Calculated properties

According to r2SCAN, MnInAlS₄ (I4̄) has an elastic constant (C11) of 54.2 GPa, an elastic constant (C12) of 32.6 GPa, an elastic constant (C13) of 30.1 GPa, an elastic constant (C33) of 58.2 GPa, an elastic constant (C44) of 28.4 GPa and an elastic constant (C66) of 31.2 GPa.
At the r2SCAN level, the (201) surface of ZrMn4Si2 (P42/mnm) shows a surface energy of 1.96 J/m2.
At the r2SCAN+rVV10 level, C12H12DyNaO12 (C2221) shows an exfoliation energy without relaxing the layer of 245.7 meV/Å², a layer spacing in the crystal of 15.14 Å and a shortest contact between layers of 1.59 Å.
At the HSE06 level, CdPb4S2Se3 (Imm2) shows a volume of 36.1 Å³/atom.
According to r2SCAN, Ti₅WB₉ (Cmcm) has a net moment of 0.00 μB/atom.
At the r2SCAN level, Na₂LaHgF₈ (P1̄) shows a sizes of spin moments (with spin-orbit coupling, Hg) of 0.32 μB and a net spin moment (with spin-orbit coupling) of 0.97 μB per formula unit.
According to r2SCAN, Y₅CuPb₃ (P6₃/mcm) has a colour CIELAB (L*) of 75, a colour CIELAB (a*) of 0.00, a colour CIELAB (b*) of -1 and a colour CIELAB (C*) of 1.
According to r2SCAN+rVV10, K₂Hf(PO₄)₂ (0001) (P3̄) has a surface semilocal ionisation energy of 5.89 eV and a surface semilocal electron affinity of 0.27 eV.
At the r2SCAN+rVV10 level, CsCuRhBr₆ (C2) shows a mean electron mass of 9.40 m_e.
According to HSE06 + spin-orbit coupling, p-type transport in 2H-SnS₂ has a Seebeck coefficient at 300 K (doping 1e+21 per cm³) of 145 μV/K.
At the r2SCAN+rVV10 with HSE06 band edges level, Cd on Ag's site in AgCuCdSnSe4 (I-4) (in the growth that favours it most) shows a formation energy with Fermi level in mid gap of 0.13 eV.
According to r2SCAN+U, BiCdFeO₄ (Cmcm) has an energy above hull of 107 meV/atom, a density of 7.09 g/cm³ and a formation energy with spin-orbit coupling of -1.301 eV/atom.
At the HSE06+D3(BJ) level, BiGa₃Se₆ (Pm) shows a computed smallest direct gap of 1.520 eV.
At the the study of a defect (r2SCAN, against HSE06's band edges, with one trapped carrier's self-interaction removed) level, Hᵢ in Hf₃TiSi₄O₁₆ (P4̄m2) shows a defect's formation energy in mid-gap, under the growth that favours it of 0.07 eV.
At the MACE-MPA-0 (machine-learned potential) level, MgCuAs (112̄0) (P3m1) (8.2 Å thick) shows a surface energy of 0.68 J/m2.
According to r2SCAN+rVV10, POBr₂F (102) (P2₁/c) (remark: perhaps lowered by a distortion) has a surface energy of 0.12 J/m2.